Q: What does r2SCAN give for orthorhombic AgAlTi (Imma)?
A: The reflectivity (450 nm) is 44 %, the reflectivity (550 nm) is 51 %, the reflectivity (633 nm) is 56 % and the reflectivity (650 nm) is 57 %.

Q: What does r2SCAN give for hexagonal In4La3Rh2 (P-6)?
A: The ħω_p (intraband, unscreened) is 2.78 eV, the smallest principal value of unscreened ħω_p is 2.16 eV, the ħω of the lowest plasmon is 12.22 eV, the solar absorptance of an opaque sample is 45 %, the visible light transmission (VLT) through a 10 nm film is 22 % and the width of the hyperbolic frequency range is 0.00 eV.

Task: estimate the r2SCAN with HSE06 band edges result for S vacancy in KSnPS4 (P21/c) (site 4e at 0.13 0.08 0.93) (remark: further charges may be stable).
Answer: (2+/0) defect level above the top of the valence band 0.61 eV and (2+/0) defect level below the bottom of the conduction band 1.95 eV

Task: estimate the r2SCAN result for hexagonal IrScY (P-62m).
Answer: CIELAB lightness L* 73, a* 6, colour coordinate b* -2 and C* value in CIELAB color space 6

Task: estimate the r2SCAN+rVV10 result for orthorhombic Ba2S5TeZn (Cmc21).
Answer: Ba 5p orbital occupancy per atom 6.0, VBM-referenced center of mass of the occupied Ba 5p partial DOS -11.98 eV, Zn 3d orbital occupancy per atom 10, VBM-referenced center of mass of the occupied Zn 3d partial DOS -5.89 eV, Te 5s orbital occupancy per atom 1.9 and VBM-referenced center of mass of the occupied Te 5s partial DOS -11.24 eV

Q: What does an optimally tuned hybrid with spin-orbit coupling give for hexagonal Ba4CuLi3P4 (P63/mmc)?
A: The theoretical E_gap is 1.34 eV.

Task: estimate the HSE06 result for orthorhombic GeNb3V2 (Cmmm).
Answer: mean atomic volume 15.7 A^3/atom

Task: estimate the rVV10 result for a sheet of GaAlSeS (two layers, turned 180°, Se over S).
Answer: interlayer binding energy of the bilayer 0.204 J m⁻²

Task: estimate the rVV10 result for beta-KrF2 (P42/mnm) (at 8 GPa).
Answer: lowest zone-centre optic mode frequency (negative when imaginary) -59.43 cm^-1

Task: estimate the r2SCAN result for tetragonal Ga3InLa2Zn4 (P-4m2).
Answer: D(EF) 0.28 per eV per atom

Task: estimate the r2SCAN and r2SCAN+rVV10 result for defect chalcopyrite Al2CdTe4.
Answer: maximum polar-mode LO frequency ωLO 338 cm^-1

Q: What does r2SCAN give for Hf3InN (Pm-3m)?
A: The lowest zone-centre optic mode frequency (negative when imaginary) is 47.62 cm^-1.

Task: estimate the r2SCAN result for tetragonal BaCaF10Sc2 (I4/mmm) (at 300 K).
Answer: lattice thermal conductivity along the a axis within a single 100 nm grain 1.9 W/(m·K), intragrain lattice thermal conductivity along b for a grain size of 100 nm 1.9 W/(m·K) and c-axis lattice thermal conductivity of a single 100 nm grain 1.6 W/(m·K)

Task: estimate the r2SCAN result for cubic AlSnV6 (Pm-3).
Answer: C_abs/V of a small sphere in water (400–700 nm) 11 μm²/μm³ and C_abs/V of a small sphere in water (700–1350 nm) 4.1 μm²/μm³

Task: estimate the r2SCAN+rVV10 result for Li2ZnSe2 (P3m1).
Answer: electron eff. mass (ab plane) 0.16 m_e and conduction-band effective mass along c 0.24 m_e

Q: What does r2SCAN give for K2Cd2SPo2 (C2/m) (remark: doubtful)?
A: The hole conductivity effective mass (directional harmonic mean) is 0.607 m_e.